| Crystal | Symmetry | Theory | Result |
|---|---|---|---|
| Y2PtCuAl4 | No. 38 | r2SCAN meta-GGA | plasma frequency 3.41 eV; vF,rms 6.03 ×10⁵ m/s; ρ0λ product 26.2 ×10⁻¹⁶ Ω m²; min. plasma freq. 2.37 eV; largest principal plasma frequency 4.13 eV; ρλ product along the best axis 18.1 ×10⁻¹⁶ Ω m² |
| Sr2IrIn | No. 38 | r2SCAN meta-GGA | plasma frequency 2.99 eV; vF,rms 4.80 ×10⁵ m/s; ρ0λ product 28.5 ×10⁻¹⁶ Ω m²; min. plasma freq. 2.06 eV; largest principal plasma frequency 3.64 eV; ρλ product along the best axis 21.0 ×10⁻¹⁶ Ω m² |
| Ga6Sn | No. 125 | r2SCAN meta-GGA | plasma frequency 6.18 eV; vF,rms 9.02 ×10⁵ m/s; ρ0λ product 12.4 ×10⁻¹⁶ Ω m²; min. plasma freq. 6.08 eV; largest principal plasma frequency 6.23 eV; ρλ product along the best axis 12.3 ×10⁻¹⁶ Ω m² |
| Y4SnGeC | No. 63 | r2SCAN meta-GGA | plasma frequency 1.28 eV; vF,rms 4.78 ×10⁵ m/s; ρ0λ product 155 ×10⁻¹⁶ Ω m²; min. plasma freq. 1.22 eV; largest principal plasma frequency 1.37 eV; ρλ product along the best axis 152 ×10⁻¹⁶ Ω m² |
| Sc3CSb | No. 63 | r2SCAN meta-GGA | plasma frequency 3.08 eV; vF,rms 3.27 ×10⁵ m/s; ρ0λ product 20.2 ×10⁻¹⁶ Ω m²; min. plasma freq. 1.28 eV; largest principal plasma frequency 4.57 eV; ρλ product along the best axis 10.0 ×10⁻¹⁶ Ω m² |
| Sc2TiIr3 | No. 65 | r2SCAN meta-GGA | plasma frequency 5.14 eV; vF,rms 5.48 ×10⁵ m/s; ρ0λ product 11.0 ×10⁻¹⁶ Ω m²; min. plasma freq. 3.42 eV; largest principal plasma frequency 6.08 eV; ρλ product along the best axis 7.90 ×10⁻¹⁶ Ω m² |
| KHgIn3 | No. 107 | r2SCAN meta-GGA | plasma frequency 5.32 eV; vF,rms 8.62 ×10⁵ m/s; ρ0λ product 15.4 ×10⁻¹⁶ Ω m²; min. plasma freq. 4.70 eV; largest principal plasma frequency 5.61 eV; ρλ product along the best axis 14.0 ×10⁻¹⁶ Ω m² |
| La4BiAsTe2 | No. 10 | r2SCAN+rVV10 | plasma frequency 3.32 eV; vF,rms 5.51 ×10⁵ m/s; ρ0λ product 25.6 ×10⁻¹⁶ Ω m²; min. plasma freq. 3.18 eV; largest principal plasma frequency 3.42 eV; ρλ product along the best axis 24.4 ×10⁻¹⁶ Ω m² |
| Ba2PtAgN | No. 123 | r2SCAN+rVV10 | plasma frequency 3.61 eV; vF,rms 6.06 ×10⁵ m/s; ρ0λ product 23.8 ×10⁻¹⁶ Ω m²; min. plasma freq. 3.25 eV; largest principal plasma frequency 4.24 eV; ρλ product along the best axis 17.6 ×10⁻¹⁶ Ω m² |
| Ba4InBi4 | No. 137 | r2SCAN+rVV10 | plasma frequency 1.77 eV; vF,rms 3.13 ×10⁵ m/s; ρ0λ product 51.0 ×10⁻¹⁶ Ω m²; min. plasma freq. 1.70 eV; largest principal plasma frequency 1.80 eV; ρλ product along the best axis 49.0 ×10⁻¹⁶ Ω m² |
| Fe9ZnSi2 | I4/mmm | r2SCAN meta-GGA | plasma frequency 5.28 eV; vF,rms 4.54 ×10⁵ m/s; ρ0λ product 10.2 ×10⁻¹⁶ Ω m²; min. plasma freq. 5.24 eV; largest principal plasma frequency 5.36 eV; ρλ product along the best axis 9.80 ×10⁻¹⁶ Ω m² |
| Cr4GaC2S | P-6m2 | r2SCAN meta-GGA | plasma frequency 1.74 eV; vF,rms 2.39 ×10⁵ m/s; ρ0λ product 52.7 ×10⁻¹⁶ Ω m²; min. plasma freq. 0.36 eV; largest principal plasma frequency 2.11 eV; ρλ product along the best axis 36.5 ×10⁻¹⁶ Ω m² |
| Mn2Pd6Sb | C2/m | r2SCAN meta-GGA | plasma frequency 3.48 eV; vF,rms 3.49 ×10⁵ m/s; ρ0λ product 15.7 ×10⁻¹⁶ Ω m²; min. plasma freq. 3.08 eV; largest principal plasma frequency 3.88 eV; ρλ product along the best axis 13.7 ×10⁻¹⁶ Ω m² |
| HfTiAg | No. 129 | r2SCAN meta-GGA | plasma frequency 2.81 eV; vF,rms 3.37 ×10⁵ m/s; ρ0λ product 21.9 ×10⁻¹⁶ Ω m²; min. plasma freq. 2.72 eV; largest principal plasma frequency 2.86 eV; ρλ product along the best axis 20.2 ×10⁻¹⁶ Ω m² |
| MgPd4Pt2 | No. 12 | r2SCAN meta-GGA | plasma frequency 3.45 eV; vF,rms 2.51 ×10⁵ m/s; ρ0λ product 12.4 ×10⁻¹⁶ Ω m²; min. plasma freq. 3.11 eV; largest principal plasma frequency 3.80 eV; ρλ product along the best axis 9.74 ×10⁻¹⁶ Ω m² |
| Sr3Pt8In | No. 160 | r2SCAN meta-GGA | plasma frequency 3.50 eV; vF,rms 5.04 ×10⁵ m/s; ρ0λ product 21.9 ×10⁻¹⁶ Ω m²; min. plasma freq. 3.28 eV; largest principal plasma frequency 3.61 eV; ρλ product along the best axis 20.1 ×10⁻¹⁶ Ω m² |
| Hf3Fe4Ge2Si2 | No. 71 | r2SCAN meta-GGA | plasma frequency 1.91 eV; vF,rms 2.06 ×10⁵ m/s; ρ0λ product 29.6 ×10⁻¹⁶ Ω m²; min. plasma freq. 1.67 eV; largest principal plasma frequency 2.07 eV; ρλ product along the best axis 26.1 ×10⁻¹⁶ Ω m² |
| Tb4Bi3 | No. 220 | r2SCAN+rVV10 | plasma frequency 1.44 eV; vF,rms 2.01 ×10⁵ m/s; ρ0λ product 53.8 ×10⁻¹⁶ Ω m²; current spin polarisation P 34 % |
| Ni2Pt6Zn | No. 136 | r2SCAN meta-GGA | plasma frequency 4.28 eV; vF,rms 3.81 ×10⁵ m/s; ρ0λ product 11.2 ×10⁻¹⁶ Ω m²; min. plasma freq. 4.17 eV; largest principal plasma frequency 4.49 eV; ρλ product along the best axis 10.0 ×10⁻¹⁶ Ω m² |
| BaLaNi2 | Amm2 | r2SCAN meta-GGA | plasma frequency 2.51 eV; vF,rms 2.47 ×10⁵ m/s; ρ0λ product 21.8 ×10⁻¹⁶ Ω m²; min. plasma freq. 2.08 eV; largest principal plasma frequency 2.91 eV; ρλ product along the best axis 18.0 ×10⁻¹⁶ Ω m² |
| Y3Ru2Ga | No. 123 | r2SCAN meta-GGA | plasma frequency 5.14 eV; vF,rms 6.33 ×10⁵ m/s; ρ0λ product 12.5 ×10⁻¹⁶ Ω m²; min. plasma freq. 4.28 eV; largest principal plasma frequency 5.51 eV; ρλ product along the best axis 10.8 ×10⁻¹⁶ Ω m² |
| ZrNbO4 | I41md | r2SCAN meta-GGA | plasma frequency 1.50 eV; vF,rms 1.70 ×10⁵ m/s; ρ0λ product 39.7 ×10⁻¹⁶ Ω m²; min. plasma freq. 1.42 eV; largest principal plasma frequency 1.65 eV; ρλ product along the best axis 30.1 ×10⁻¹⁶ Ω m² |
| Sc2Zr3Si4 | No. 14 | r2SCAN meta-GGA | plasma frequency 2.30 eV; vF,rms 2.57 ×10⁵ m/s; ρ0λ product 25.3 ×10⁻¹⁶ Ω m²; min. plasma freq. 2.20 eV; largest principal plasma frequency 2.40 eV; ρλ product along the best axis 23.5 ×10⁻¹⁶ Ω m² |
| Ta4GaP | No. 124 | r2SCAN meta-GGA | plasma frequency 2.54 eV; vF,rms 2.90 ×10⁵ m/s; ρ0λ product 24.3 ×10⁻¹⁶ Ω m²; min. plasma freq. 2.52 eV; largest principal plasma frequency 2.55 eV; ρλ product along the best axis 23.2 ×10⁻¹⁶ Ω m² |